Q: What does r2SCAN meta-GGA give for VZnCd2In3 (C2/m)?
A: The conventional cell volume (Z = 2) is 294.4 Å³ and the volume per atom is 21.03 Å³.

Task: estimate the HSE06 hybrid DFT result for Ba2In6BiSb (Amm2).
Answer: cell volume 654.9 Å³, number of atoms in the cell 20 and volume per atom 32.75 Å³

Task: estimate the DFT (PBE) result for HfVSi4 (Amm2).
Answer: conventional cell volume (Z = 2) 177.4 Å³ and volume per atom 14.78 Å³

Q: What does r2SCAN+rVV10 give for SrY3Se4 (Cmmm)?
A: The unit cell volume is 398.7 Å³ and the number of atoms in the cell is 16.

Q: What does r2SCAN meta-GGA give for Sr2Pt7GaP3 (I-4m2)?
A: The unit-cell volume (26 atoms) is 453.2 Å³.

Q: What does r2SCAN+rVV10 give for Y4CdCl12 (C2/m)?
A: The volume of the unit cell (68 atoms) is 2173 Å³.

Q: What does r2SCAN+U give for Na5PuO6 (C2/m)?
A: The conventional cell volume is 305.8 Å³, the number of atoms in the cell is 24 and the volume per atom is 12.74 Å³.

Q: What does r2SCAN meta-GGA give for ThMg2Pd5 (I4/mmm)?
A: The cell volume V (16 atoms) is 273.9 Å³.